First-principles data

BaRh2In5 (space group Immm)
functional: r²SCAN
heat of formation: -0.53 eV per atom

cubic LaPt₄Bi₁₂ (space group Im-3, no. 204)
functional: r²SCAN+rVV10
La 5d orbital occupancy per atom: 2.0
barycentre of the filled part of the La 5d band referenced to the Fermi energy: -2.35 eV
La 4f orbital occupancy per atom: 0.2
barycentre of the filled part of the La 4f band referenced to the Fermi energy: -1.22 eV
Pt 5d orbital occupancy per atom: 9.0
barycentre of the filled part of the Pt 5d band referenced to the Fermi energy: -3.70 eV

monoclinic BaPt₂Ga₂ (space group P2₁/c, no. 14), neutral Pt vacancy, 4e site (0.37, 0.6, 0.89), under Pt-rich conditions
functional: r²SCAN
defect formation energy: 2.14 eV

rhombohedral YAuTe₂ (space group R3m, no. 160)
functional: r²SCAN+rVV10
calculated single-layer band gap: 1.05 eV
calculated monolayer bandgap with SOC: 0.81 eV

diopside (CaMgSi2O6) (space group C2/c), Pr on Ca's site, in the growth that favours it most
functional: r²SCAN with HSE06 band edges
defect formation energy with E_F halfway between the VBM and CBM: -0.49 eV

monoclinic CsAg₂LaCl₆ (space group C2/c, no. 15)
functional: r²SCAN+rVV10
ΔE_hull: 131 meV atom⁻¹
atomization energy per atom: 3.69 eV per atom
crystallographic density D_x: 3.68 g/cm^3

monoclinic Pt₆Sn₂B (space group C2/m, no. 12)
functional: r²SCAN
real part of the dielectric function at 633 nm: 6.6
optical dielectric constant (imaginary part, 633 nm): 23

triclinic PtS₄F (space group P-1, no. 2), free holes
functional: r²SCAN + spin-orbit coupling
thermopower at 600 K for a doping level of 1e+18 cm⁻³: 686 μV K⁻¹
thermopower at 600 K for a doping level of 1e+19 cm⁻³: 488 μV K⁻¹
thermopower at 600 K for a doping level of 1e+20 cm⁻³: 296 μV K⁻¹
thermopower at 600 K for a doping level of 1e+21 cm⁻³: 128 μV K⁻¹

CaPt4Ga2 (space group P42/mnm)
functional: r²SCAN
absorptive part of the interband relative permittivity at 3 eV: 14
absorptive part of the interband relative permittivity at 5 eV: 5.3

C12H12Br3N2Sb (space group P-1)
functional: r²SCAN+rVV10
bulk modulus: 15 GPa

orthorhombic ordered InI₀.₂₅Br₀.₇₅ (space group Cmmm, no. 65)
functional: r²SCAN+rVV10 shifted to the HSE06 gap
RI at 589 nm (along a): 2.88
real part of the refractive index for E ∥ b at 589 nm: 2.88
real part of the refractive index for E ∥ c at 589 nm: 2.90

monoclinic Sr₂HfMoO₆ (space group P2₁/c, no. 14)
functional: r²SCAN+U
mean Mo spin moment together with the spin it induces in its surroundings: 2 μB

monoclinic Sr₂Si₂Se₅ (space group P2₁/c, no. 14), interstitial H, under the most favorable growth conditions for the defect
functional: r²SCAN+rVV10 with HSE06 band edges
remark: further charges may be stable
defect formation energy with E_F halfway between the VBM and CBM: 1.71 eV

cubic Cu₃MgNi₄O₁₂ (space group Im-3, no. 204)
functional: HSE06
calculated band-gap energy: 0.00 eV

sodalite-type Sr₄Al₆O₁₂Te
functional: r²SCAN
electron Fröhlich coupling constant: 2.91
conduction-band polaron binding energy: 114 meV
polaron effective mass m*_p (electron): 0.69 m_e
Frohlich coupling strength for holes: 14.2
effective LO phonon energy ħω_LO: 37 meV

trigonal Zr₃Ir₂ (space group P-3m1, no. 164)
functional: r²SCAN
closest Zr–Ir contact distance: 2.77 Å